Calculated properties

ScAlO3 (R3c, No. 161) / r2SCAN+rVV10 / unit cell volume (hexagonal axes): 290.1 Å³ / number of formula units Z: 6
Cs3Mn2Br7 (I4/mmm, No. 139) / r2SCAN+rVV10 / unit cell volume: 810.2 Å³ / number of formula units Z: 2
La2YMg (Pmmm, No. 47) / PBEsol / unit cell volume: 124.9 Å³ / number of atoms in the cell: 4
Ca2LaAg2Al7 (R-3m, No. 166) / PET-OMAD-S (machine-learned potential) / cell volume (hexagonal axes, 36 atoms): 723.8 Å³
LiHSe (Ama2) / LDA / cell volume V: 199.3 Å³ / number of formula units Z: 4
TeMoO6 (Pmm2, No. 25) / PBEsol / conventional cell volume (8 atoms): 109.5 Å³ / volume per atom: 13.69 Å³
Zr2TaN3 (Immm, No. 71) / PBEsol / unit cell volume (12 atoms): 135.5 Å³
Ir4Sb4TeS3 (R3, No. 146) / HSE06 / unit cell volume (hexagonal axes): 694.8 Å³ / number of atoms in the cell: 36 / volume per atom: 19.30 Å³